DFT results

[r2SCAN+rVV10] tetragonal Sr2Nb5O9(001)/orthorhombic AlTaO4(010) interface (remark: this method failed a lab check: work of separation): work of separation = 1.22 J/m²
[r2SCAN+rVV10] La2GeI2 (P-3m1), sheet, 2 layers: mean electron mass = 0.30 m_e
[r²SCAN] Cr5Ge (#15): density = 6.80 g/cm³, energy above competing phases = 28 meV/atom, cohesive energy = 3.53 eV/atom, states at Fermi level = 0.51 per eV per atom
[r²SCAN] Cu2Pd3Y3 (#63): interband ε2 (0.5 eV) = 76, interband ε2 (0.75 eV) = 45, interband ε2 (1 eV) = 35, interband ε2 (1.25 eV) = 31, interband ε2 (1.5 eV) = 23, interband ε2 (2 eV) = 14
[r2SCAN with spin–orbit coupling] BaYAgTe3 (Cmcm), electrons (remark: The undoped crystal's own electrons and holes change the coefficient by 10 μV/K or more up to 10¹⁸ per cm³ at 900 K, and the second set's often at heavier doping and lower temperature too. Those values hang on the gap, and on giving electrons and holes the same relaxation time. r2SCAN usually makes a gap too narrow. HSE06 gives these bands a gap of 1.09 eV): Seebeck coefficient at 900 K (doping 1e+18 per cm³) = -463 μV/K, Seebeck coefficient at 900 K (doping 1e+19 per cm³) = -392 μV/K, Seebeck coefficient at 900 K (doping 1e+20 per cm³) = -206 μV/K, Seebeck coefficient at 900 K (doping 1e+21 per cm³) = -67 μV/K
[r2SCAN with HSE06 band edges] BaMg5As4 (P-3m1), interstitial H: transition level above valence band (+1/-1) = 0.55 eV, transition level below conduction band (+1/-1) = 0.83 eV
[r²SCAN] SnGa6Zn2 (#12): permittivity at 633 nm (ε1) = -39, permittivity at 633 nm (ε2) = 33
[r²SCAN] AlPt5Pd2 (#139): absorption of a small sphere in water (400 to 700 nm) = 12 μm²/μm³, absorption of a small sphere in water (700 to 1350 nm) = 2.7 μm²/μm³
[HSE] CrHgTeO6 (#149), temperature: 300: share of the heat-carrying phonons' scattering that is by four-phonon collisions at 300 K by the Boltzmann equation in HSE06 = 13.7 %, free path beyond which half of the heat is carried at 300 K by the Boltzmann equation in HSE06 = 12.1 nm
[HSE] Sn2GeO6 (P-421m): calculated least direct gap = 2.79 eV, calculated band gap with spin-orbit coupling = 2.79 eV
[r²SCAN] Al3PtMg2CaGe2 (#38): states at the Fermi level per eV per atom of its element (Ca 3d) = 0.22, states at the Fermi level per eV per atom of its element (Pt 5d) = 0.059, states at the Fermi level per eV per atom of its element (Al 3p) = 0.24, states at the Fermi level per eV per atom of its element (Ge 4s) = 0.012, states at the Fermi level per eV per atom of its element (Ge 4p) = 0.41
[r²SCAN] ZnPt2MgSr (#119): shear modulus = 30.1 GPa, Young's modulus = 81.0 GPa, Poisson ratio = 0.35, density = 9.20 g/cm³, hydrostatic bulk modulus = 85.7 GPa, universal anisotropy index = 0.19
[r²SCAN] InAuBa2 (#11): colour CIELAB (L*) = 74, colour CIELAB (a*) = -2, colour CIELAB (b*) = 12, colour CIELAB (C*) = 12
[r2SCAN shifted to the HSE06 gap with spin–orbit coupling] KIF2 (#166): onset of direct absorption at 1 per μm = 5.78 eV, calculated onset above band gap = 2.99 eV, onset of direct absorption at 10 per μm = 6.45 eV, direct absorption at 589 nm = 0.00 per μm, efficiency of an ideal solar cell 0.5 μm thick by direct absorption = 0.3 %
[r²SCAN] In4CuIr (#140): unscreened plasma energy of free electrons = 5.00 eV, least unscreened plasma energy over polarisations = 4.38 eV, lowest plasmon = 12.44 eV, plasmonic quality −ε1/ε2 at 633 nm = 0.52, sunlight absorbed by an opaque piece = 35 %, daylight through a 10 nm film = 35 %
[r2SCAN+U] RbCo(SO4)2 (C2/m): net moment = 0.00 μB/atom
[r2SCAN+rVV10] B11C40H49 glass (ρ = 1.324 g/cm³) (remark: a learned potential made the glass; this method failed its lab check; its conductivities tend to be low): Allen-Feldman thermal conductivity at 300 K = 0.563 W/(m K), thermal diffusivity at 300 K = 0.331 mm²/s
[DFT-LDA] Ta2LuLaO8 (#5) (remark: doubtful): mean electron mass = 1.29 m_e
[r2SCAN+rVV10 with HSE06 band edges] I-42d ZnSiAs2(100) on P-4m2 Si3Ge(110) [diamond structure (100)], fit 3 (remark: not checked against measurements): valence offset (film less substrate) = 0.05 eV, conduction offset (film less substrate) = 0.92 eV
[r²SCAN] Pt8Zn (I4/mmm) (remark: metallic, and in good metals electrons carry most of the heat): bulk over shear modulus = 3.27, longitudinal sound speed = 4.26 km/s, transverse sound speed = 1.99 km/s, mean sound speed = 2.24 km/s, Debye temperature = 270 K, minimum lattice thermal conductivity = 0.75 W/(m K)
[r2SCAN+rVV10 and r2SCAN] Nb2S9 (#2): mean longitudinal polar phonon = 24 meV
[r2SCAN+rVV10] SiO2-Na2O-BaO glass (molar ratio 73:12.4:14.6) (remark: a learned potential made the glass): harmonic heat capacity (500 K) = 0.792 J/(g K), harmonic heat capacity (600 K) = 0.834 J/(g K)
[r²SCAN] Cr3Ge0.75Ir0.25 (#223), randomly substituted solid solution: volume = 13.2 Å³/atom
[HSE06+MBD] silicon telluride (Si2Te3) (#15), scheme: MBD, parts: chains: binding energy of chains in HSE06+MBD = 133 meV/Å